Simulation summary

formula  symmetry  functional  result
In2Al  No. 140  DFT (r2SCAN)  conventional cell volume 280.7 Å³; number of formula units Z 4
Mn6C2O  No. 136  DFT-PBEsol  conventional cell volume 177.1 Å³; number of atoms in the cell 18
high-pressure clinoenstatite (MgSiO3)  C2/c  hybrid DFT (HSE06)  conventional cell volume 407.6 Å³; number of atoms in the cell 40
ZrTiZn  P4/nmm  DFT (r2SCAN)  conventional cell volume 108.6 Å³; number of atoms in the cell 6; volume per atom 18.10 Å³
HgTe  F-43m  PBE+D4  conventional cell volume (8 atoms) 280.6 Å³
BaAgSiGe2  I4mm  DFT-PBEsol  conventional cell volume 214.6 Å³; number of atoms in the cell 10
Sr2PdSiC6  No. 187  DFT-PBEsol  conventional cell volume 146.2 Å³; number of formula units Z 1
cesium zirconium chloride  No. 225  DFT-PBEsol  conventional cell volume (Z = 4) 1103 Å³; volume per atom 30.63 Å³
AuIn2  No. 164  DFT-PBE  conventional cell volume 72.99 Å³; number of atoms in the cell 3
calcium diantimonide  No. 11  DFT (r2SCAN)  conventional cell volume (6 atoms) 176.5 Å³
SrRu2Si2  No. 139  TPSS  conventional cell volume 181.0 Å³; number of formula units Z 2
Li4PdHg2Cd  No. 166  DFT (r2SCAN)  conventional cell volume (hexagonal axes, Z = 3) 387.8 Å³
ScZrRh6  P4/mmm  r2SCAN+SOC  conventional cell volume (8 atoms) 119.9 Å³; volume per atom 14.99 Å³
Ca2Rh3Al  No. 166  DFT (r2SCAN)  conventional cell volume (hexagonal axes, 18 atoms) 319.3 Å³
TaPt  No. 63  MACE-MPA-0 (machine-learned potential)  conventional cell volume (8 atoms) 134.8 Å³
USbS  P4/nmm  DFT (r2SCAN)  conventional cell volume (6 atoms) 148.3 Å³; volume per atom 24.72 Å³
Ba2HfSnO6  No. 225  HSEsol  conventional cell volume 556.4 Å³; number of atoms in the cell 40; volume per atom 13.91 Å³
RuRh3  P63/mmc  SG4  conventional cell volume 107.7 Å³; number of atoms in the cell 8
ScMgAu2Zn2  P-3m1  DFT (r2SCAN)  conventional cell volume (6 atoms) 105.1 Å³; volume per atom 17.51 Å³
Li2NbOF5  No. 5  DFT (r2SCAN)  conventional cell volume (Z = 2) 281.5 Å³; volume per atom 15.64 Å³
CuAu-ordered GaAlN2  P-4m2  PBE+D3(BJ)  conventional cell volume (4 atoms) 44.10 Å³
Cs2TiF2Br4  C2/m  vdW-DF-cx  conventional cell volume 550.1 Å³; number of atoms in the cell 18; volume per atom 30.56 Å³
CaPdO3  No. 186  DFT (r2SCAN)  conventional cell volume (10 atoms) 134.3 Å³
rhodium oxyhydroxide  No. 31  r2SCAN+D4  conventional cell volume 130.4 Å³; number of atoms in the cell 16